DFT-PBEsol predicts that SbGaAl2N4 (Pm) has a cell volume V (8 atoms) of 99.46 Å³ and a volume per atom of 12.43 Å³. DFT-PBEsol gives rhombohedral KNbO3 a volume of the conventional unit cell (hexagonal axes) of 192.2 Å³ and a number of atoms in the cell of 15. r2SCAN+rVV10 gives orthorhombic SrPbO3 a unit cell volume of 292.0 Å³ and a number of formula units Z of 4. DFT-r2SCAN predicts that LiAlF4 (P21/c, #14) has a conventional cell volume (12 atoms) of 116.0 Å³. r2SCAN+rVV10 predicts that C11H18Cl2N4OZn (P-1, #2) has a cell volume (Z = 2) of 706.0 Å³ and a volume per atom of 9.540 Å³. DFT-PBEsol predicts that Zn3Sb2 (Pn-3m, #224) has a volume of the unit cell of 244.1 Å³ and a number of formula units Z of 2. DFT-PBEsol predicts that Fe2CoPd (Pmmm) has a volume of the conventional unit cell of 48.25 Å³, a number of formula units Z of 1 and a volume per atom of 12.06 Å³. DFT-PBEsol predicts that AlGaB4N6 (Pm, #6) has a volume of the unit cell of 89.76 Å³ and a number of formula units Z of 1. DFT-PBEsol predicts that Pd2GeSi (P4/mmm) has a unit cell volume of 58.02 Å³, a number of formula units Z of 1 and a volume per atom of 14.51 Å³. r2SCAN+rVV10 predicts that KLiY2Ge2S6 (P21/m, #11) has a cell volume V of 583.0 Å³ and a number of formula units Z of 2. PBE+D3(BJ) gives TaWS4 (Cm) a cell volume V (12 atoms) of 214.7 Å³. rigid-ion Morse (force field) gives Mg4SnSiO8 (P2/m, #10) a conventional cell volume of 143.8 Å³ and a number of formula units Z of 1.